At the PBEsol level, Na₂PdO₃ in No. 12 shows a cell volume V (24 atoms) of 265.0 Å³.
At the vdW-DF-cx level, NaTe in C2/m shows a conventional cell volume (8 atoms) of 243.7 Å³ and a volume per atom of 30.46 Å³.
According to r2SCAN, In₂GaSb₃ in No. 44 has a conventional cell volume (Z = 2) of 396.0 Å³.
At the r2SCAN level, Au₅Ga₃ in No. 123 shows a cell volume (8 atoms) of 138.7 Å³ and a volume per atom of 17.34 Å³.
According to PBEsol, Al₅PAs₂Sb₂ in No. 119 has a unit cell volume of 495.9 Å³, a number of atoms in the cell of 20 and a volume per atom of 24.79 Å³.
According to vdW-DF3-opt1, RhIr in No. 164 has a cell volume (Z = 2) of 55.95 Å³.
According to PBEsol, Ag₂CuAsO₄ in No. 82 has a volume of the conventional unit cell of 220.1 Å³, a number of formula units Z of 2 and a volume per atom of 13.75 Å³.
According to PET-MAD-S 1.6 (machine-learned potential), Ba2Mg in I4/mmm has a cell volume V (6 atoms) of 298.3 Å³.
According to r2SCAN, La₆Cu₂SiGeSe₁₄ in No. 143 has a conventional cell volume of 620.0 Å³, a number of formula units Z of 1 and a volume per atom of 25.83 Å³.
According to r2SCAN, Li2TeS3 in P21/c has a volume of the unit cell of 495.4 Å³ and a number of atoms in the cell of 24.
According to r2SCAN+rVV10, Cu3Au-type VPt₃ has a volume of the conventional unit cell (4 atoms) of 58.97 Å³.
According to r2SCAN, pyrochlore Dy₂Ti₂O₇ has a unit cell volume (88 atoms) of 1026 Å³.
According to r2SCAN, NaAu5 in P6/mmm has a cell volume V (6 atoms) of 123.2 Å³.
According to PET-MAD-S 1.6+D3(BJ) (machine-learned potential), AgAu₂PSe₄ in No. 121 has a unit-cell volume of 385.1 Å³ and a number of formula units Z of 2.
At the PBE+U level, Ba2FeTl2O6 in I4/mmm shows a unit cell volume of 367.4 Å³ and a number of formula units Z of 2.
According to PBEsol, TaTi₃O₈ in No. 148 has a unit-cell volume (hexagonal axes, Z = 3) of 352.7 Å³.
According to r2SCAN+rVV10, α-PtO₂ in No. 186 has a unit-cell volume (6 atoms) of 69.81 Å³ and a volume per atom of 11.63 Å³.
At the r2SCAN+D4 level, CsAuZnTeSe in C2/m shows a conventional cell volume (20 atoms) of 634.3 Å³.
According to PBEsol, TiWAl in No. 107 has a volume of the unit cell (6 atoms) of 93.37 Å³.
At the HSE06+D3 level, RhPd₄HgCd₄ in No. 160 shows a unit cell volume (hexagonal axes) of 482.7 Å³ and a number of formula units Z of 3.
At the r2SCAN level, Cu₃O in No. 119 shows a volume of the conventional unit cell of 580.3 Å³ and a number of atoms in the cell of 48.
According to SevenNet-0 (machine-learned potential), U₂TlSe₆ in No. 71 has a unit cell volume (18 atoms) of 502.0 Å³.
At the PBE level, YScGeSiO₇ in No. 1 shows a conventional cell volume of 142.6 Å³ and a number of atoms in the cell of 11.
At the r2SCAN+rVV10 level, Ta₄As₂Te₃ in No. 160 shows a unit-cell volume (hexagonal axes, 27 atoms) of 573.5 Å³ and a volume per atom of 21.24 Å³.
At the r2SCAN+rVV10 level, RbKCa₂Sb₂ in No. 99 shows a unit cell volume of 236.2 Å³, a number of formula units Z of 1 and a volume per atom of 39.36 Å³.
At the r2SCAN level, Hf₂Se₃ in No. 70 shows a conventional cell volume of 1798 Å³ and a number of formula units Z of 16.
According to rev-vdW-DF2, PbGe6Se3Te4 in R3m has a volume of the conventional unit cell (hexagonal axes, Z = 3) of 1105 Å³.
According to OFR2, Sc₅In₃N₈ in No. 47 has a cell volume of 189.1 Å³ and a number of formula units Z of 1.
At the MACE-MPA-0 (machine-learned potential) level, monoclinic AlNbO4 in C2/m shows a unit cell volume of 295.4 Å³, a number of formula units Z of 4 and a volume per atom of 12.31 Å³.
According to PET-OMat-S (machine-learned potential), MnAuZn₂ in No. 119 has a volume of the unit cell of 122.1 Å³ and a number of formula units Z of 2.
According to MACE-MPA-0 (machine-learned potential), In₃GaTe₂S₂ in No. 22 has a unit cell volume (32 atoms) of 947.8 Å³.
At the PBEsol level, Co₃NiGe₄ in No. 146 shows a unit cell volume (hexagonal axes) of 289.4 Å³ and a number of formula units Z of 3.